Calculated properties

Crystal; Space group; Case; Theory; Remark; Result
Cs4La3USe8; R-3m, No. 166; -; r2SCAN+rVV10; -; calculated SOC-corrected band gap 0.17 eV
P-3m1 Tm2O2S(0001) on Fm-3m ZrO2(111); -; -; r2SCAN+rVV10; -; "ideal work of separation (W_sep) 2.39 J/m2; shortest nearest-neighbor distance across the interface 2.22 Å; interfacial dipole energy -0.85 eV"
Ni4ZnIn; C2/m; -; DFT-r2SCAN; -; density of states at the Fermi level 0.68 per eV per atom
FeRh5Ga4; P4/mmm, No. 123; (110) surface plane, 8.4 Å thick film; BEEF-vdW; -; work function 4.97 eV
LaCuOSe (100) (P4/nmm) on Bi2O2Se (103) (I4/mmm); -; -; r2SCAN+rVV10; -; "ideal work of separation (W_sep) 0.926 J/m2; shortest nearest-neighbor distance across the interface 2.07 Å; interfacial dipole energy -0.0517 eV"
RhPt; R-3m; (01-15) surface; DFT-r2SCAN; -; work function 5.03 eV
C14H10BrNS; P-1; -; DFT-HSE06; -; "calculated smallest direct gap 4.23 eV; calculated SOC-corrected band gap 4.22 eV"
YTeBr; P4/nmm; -; vdW-DF2; -; V/N 30.3 Å^3/atom
Ba2SrMg; P4/mmm, No. 123; -; r2SCAN+D3(BJ); -; calculated bandgap 0.00 eV
NaYS2 (0001) (R-3m) on Ba2ZnAs2 (010) (Ibam); -; -; r2SCAN+rVV10; -; "ideal work of separation (W_sep) 0.651 J/m2; shortest nearest-neighbor distance across the interface 2.75 Å; interfacial dipole energy -1.21 eV"
a-ZnO-Al2O3 (molar ratio 79.5:20.5); -; -; r2SCAN+rVV10; a learned potential made the glass; "mass per unit volume 4.528 g/cc; elastic modulus (E) 101.415 GPa; ⟨CN_cation⟩ 4.135; bond length (mean) 1.907 Å; energy of formation from the elements -2.191 eV per atom"
2H-CuAlO2; P6_3/mmc, No. 194; O vacancy defect, optimal growth conditions for forming the defect; r2SCAN with HSE06 band edges; further charges may be stable; "formation energy (charge +2, Fermi level at VBM) 2.72 eV; formation energy (charge +1, Fermi level at VBM) 3.25 eV; formation energy (charge 0, Fermi level at VBM) 4.34 eV"